Experimentally, SnO (P4/nmm) has a smallest direct gap of 2.27 eV and a band gap of 0.7 eV (indirect, approximate).
Task: estimate the HSE06 hybrid DFT result for SnO [Cmce, #64].
Answer: calculated direct band gap 2.50 eV, calculated Eg^SOC 2.09 eV and calculated smallest direct gap including spin–orbit coupling (SOC) 2.49 eV

Task: estimate the r2SCAN meta-GGA result for LuLa2S3 [P-3m1, #164].
Answer: ρλ along the worst axis 15.0 ×10⁻¹⁶ Ω m²

Q: What does DFT-LDA give for InGeTe2 [R-3m, #166] (+1.5% equibiaxial strain in (0001))?
A: The calculated energy band gap is 0.0 eV.

Task: estimate the r2SCAN with HSE06 band edges result for the interface between NiBi2 and silicon(001) (remark: this method failed its lab check).
Answer: Schottky barrier Φn 0.52 eV and Schottky barrier Φp 0.60 eV

Q: What does r2SCAN meta-GGA give for W2Ca2N5 [C2/m, #12]?
A: The B0 is 133 GPa.

Q: What does HSE06 with spin–orbit coupling give for electrons in InBa2AsS5 [Cmc21, #36]?
A: The thermoelectric power at 300 K and a carrier density of 1e+18 cm⁻³ is -567 μV/K, the thermoelectric power at 300 K and a carrier density of 1e+19 cm⁻³ is -369 μV/K, the thermoelectric power at 300 K and a carrier density of 1e+20 cm⁻³ is -181 μV/K and the thermoelectric power at 300 K and a carrier density of 1e+21 cm⁻³ is -31 μV/K.

Task: estimate the r2SCAN+rVV10 result for C16H8F6O2 [P21/c].
Answer: dNN(H–O) 0.98 Å, dNN(C–H) 1.08 Å, minimum C–C interatomic distance 1.21 Å, dNN(C–F) 1.35 Å and dNN(C–O) 1.35 Å

Task: estimate the HISS result for ZrHf2CN [R3m, #160].
Answer: calculated energy band gap 0.0 eV